With DFT (r2SCAN), we obtain for SrMoF6 [I4/m] a unit cell volume of 332.3 Å³ and a number of atoms in the cell of 16. With r2SCAN+U, we obtain for Fe2Al4O9 [P-3c1] a unit-cell volume of 272.4 Å³, a number of formula units Z of 2 and a volume per atom of 9.080 Å³. With DFT (PBEsol), we obtain for orthorhombic Ca2GeP2 [Cmc2_1, orthorhombic] a cell volume of 435.9 Å³ and a number of atoms in the cell of 20. Calculations on PbTiO3 [P21/m] with AM05 yield a conventional cell volume of 159.3 Å³ and a number of atoms in the cell of 10. Calculations on tetragonal TiAg [I4_1/amd, tetragonal] with r2SCAN-L yield a volume of the unit cell of 139.8 Å³, a number of atoms in the cell of 8 and a volume per atom of 17.48 Å³. With DFT (PBEsol), we obtain for Y5PtZn4 [P4/mmm] a volume of the unit cell (10 atoms) of 215.2 Å³. Calculations on monoclinic NbCl4 (niobium tetrachloride) [C2/m, monoclinic] with optB88-vdW yield a volume of the conventional unit cell (Z = 4) of 491.1 Å³. With PET-OMat-S (machine-learned potential), we obtain for rhombohedral Co3IrSb4TeSe3 [R3, rhombohedral] a volume of the conventional unit cell (hexagonal axes) of 698.2 Å³ and a number of atoms in the cell of 36.